[r2SCAN+rVV10] C6O3N6 (P21): average volume of carbon atoms by Bader partitioning = 8.0 Å^3, average volume of oxygen atoms by Bader partitioning = 14.0 Å^3, average volume of nitrogen atoms by Bader partitioning = 16.3 Å^3
[r2SCAN meta-GGA] Al3AgBa2 (Cm): elastic shear modulus = 14.5 GPa, Young's modulus E = 38.0 GPa, Poisson's ratio ν = 0.31, calculated density = 4.38 g/cm3, bulk modulus = 32.8 GPa, universal anisotropy index (5G_V/GR + KV/KR − 6) = 3.2
[r2SCAN+rVV10] C20H26CoF8N4O10 (P-1): per-atom electron population of the occupied C(2p) states = 2.3, C 2p-band center vs. VBM (occupied states) = -6.74 eV, per-atom electron population of the occupied O(2p) states = 4.8, O 2p-band center vs. VBM (occupied states) = -4.81 eV, per-atom electron population of the occupied F(2p) states = 5.1, F 2p-band center vs. VBM (occupied states) = -7.17 eV
[r2SCAN with HSE06 band edges] Ga2SbP (I-42d), Si on Ga's site (remark: further charges may be stable): E(+/−) - E_VBM = 1.51 eV, E_CBM - E(+/−) = 0.09 eV
[r2SCAN+U] NiCr3S6O24 (R3) (remark: may be too low, without LO-TO splitting): max. phonon frequency = 1264 cm⁻¹
[r2SCANh] hexagonal GaInO3, based on the r2SCAN crystal structure: computed lowest direct bandgap = 3.30 eV; vs observed: GaInO3 (β-Ga2O3 type, C2/m): band gap 3.3 eV (approximate)
[HSE06 hybrid DFT] ScCuS2 (P3m1), neodymium dopant on a copper site (remark: further charges may be stable; 4f levels left out): E(2+/+) - E_VBM = 1.36 eV, E_CBM - E(2+/+) = 0.53 eV
[r2SCAN+SOC] B3 BeS, valence-band holes: thermoelectric power (TEP) at 300 K with doping of 1e+18 per cubic centimetre = 568 μV K⁻¹, thermoelectric power (TEP) at 300 K with doping of 1e+19 per cubic centimetre = 372 μV K⁻¹, thermoelectric power (TEP) at 300 K with doping of 1e+20 per cubic centimetre = 193 μV K⁻¹, thermoelectric power (TEP) at 300 K with doping of 1e+21 per cubic centimetre = 67 μV K⁻¹
[HSE06+SOC] ZnSe/GaAs interface on a (110) GaAs substrate: valence-band edge of ZnSe above that of GaAs = -0.956 eV, computed energy gap of ZnSe = 2.318 eV, computed energy gap of GaAs = 1.304 eV; vs observed: the interface of GaAs with ZnSe: valence band offset 0.96 eV (in size, varies up to 0.15 eV with processing)
[r2SCAN+U] VTaInO6 (C2/c): Vzz at the In nucleus = 4.85 ×10²¹ V/m², In quadrupolar asymmetry parameter ηQ = 0.21, magnitude of the In quadrupole coupling constant = 90.5 MHz, highest nuclear quadrupole resonance frequency of indium = 15.0 MHz, Vzz at the Ta nucleus = 15.7 ×10²¹ V/m², Ta quadrupolar asymmetry parameter ηQ = 0.80
[r2SCAN meta-GGA] Ag3Cu3P2S8 (P1), at 300 K: median free path ℓ of the phonons that carry heat = 29 nm, median vg (heat carriers) = 1.8 km/s, median phonon scattering time for heat-carrying modes = 12 ps
[r2SCAN meta-GGA] CoEr3Si3 (C2/m), (010) surface plane, CoEr3Si3 termination above CoEr3Si3: shift of the outer Er atoms toward the vacuum, relative to the slab midplane = 0.00 Å, shift of the outer Si atoms toward the vacuum, relative to the slab midplane = -0.01 Å, shift of the outer Co atoms toward the vacuum, relative to the slab midplane = -0.23 Å
[r2SCAN meta-GGA] film of Pd5B2 on CdTe (001): interfacial energy per unit area (γ_int) = 0.65 J/m2
[r2SCAN+U] Cs2Pu3RuO12 (P-1): Js = 0.36 T
[HSE06 hybrid DFT] ScY2LaSb4 (P2/m): computed energy gap including spin-orbit interaction = 0.00 eV
[r2SCAN meta-GGA] InTiFe2 (P4/mmm): CIELAB lightness L* = 76, a* = 3, yellowness (b*) = 5, colour coordinate C* (CIELAB) = 6